{"compound": "Sn2BN", "space_group": "P21/m", "method": "PBEsol", "conventional cell volume [Å³]": 125.3, "number of formula units Z": 2, "volume per atom [Å³]": 15.66}
{"compound": "K4Ce3VO8", "space_group": "R-3m", "method": "r²SCAN+U", "volume of the conventional unit cell (hexagonal axes) [Å³]": 796.3, "number of formula units Z": 3}
{"compound": "SnMgO2", "space_group": "P21/m", "method": "PBEsol", "volume of the unit cell (Z = 2) [Å³]": 127.7}
{"compound": "TiIrFeGe", "space_group": "I-4m2", "method": "PET-OMat-S (machine-learned potential)", "unit-cell volume [Å³]": 108.7, "number of formula units Z": 2}
{"compound": "NbZr2Ru4Ge2Si2", "space_group": "Immm", "method": "PBEsol", "unit cell volume (22 atoms) [Å³]": 340.1}
{"compound": "Pb3Nb2O8", "space_group": "R-3m", "method": "SG4", "unit cell volume (hexagonal axes, 39 atoms) [Å³]": 621.6}
{"compound": "K5Re(CN)6", "space_group": "C2/m", "method": "r²SCAN+rVV10", "cell volume (36 atoms) [Å³]": 631.4}
{"compound": "Rb2AgRhF6", "space_group": "Fm-3m", "method": "PET-MAD-S 1.6 (machine-learned potential)", "unit cell volume (40 atoms) [Å³]": 658.2}
{"compound": "CaAgAs", "space_group": "P-6m2", "method": "PET-OMAD-S (machine-learned potential)", "cell volume (Z = 1) [Å³]": 66.83, "volume per atom [Å³]": 22.28}
{"compound": "Cd2Sn2Sb3As", "space_group": "C2", "method": "r²SCAN+rVV10", "conventional cell volume [Å³]": 523.2, "number of formula units Z": 2}
{"compound": "H4NF", "space_group": "P63mc", "method": "CHGNet 0.3.0+D3(BJ) (machine-learned potential)", "unit cell volume (Z = 2) [Å³]": 119.9, "volume per atom [Å³]": 9.995}
{"compound": "TaRh2In", "space_group": "Fm-3m", "method": "HSE06", "conventional cell volume (Z = 4) [Å³]": 256.4}
{"compound": "Ba4YNb3O12", "space_group": "Im-3m", "method": "r²SCAN", "volume of the unit cell [Å³]": 580.0, "number of formula units Z": 2}
{"compound": "CdRh2In", "space_group": "Fm-3m", "method": "r²SCAN+rVV10", "volume of the conventional unit cell (16 atoms) [Å³]": 257.1}
{"compound": "HgZnSeS", "space_group": "R3m", "method": "r²SCAN+rVV10", "unit cell volume (hexagonal axes) [Å³]": 286.9, "number of formula units Z": 3, "volume per atom [Å³]": 23.91}
{"compound": "Co2B", "space_group": "I4/mcm", "method": "PBEsol", "conventional cell volume [Å³]": 100.6, "number of formula units Z": 4}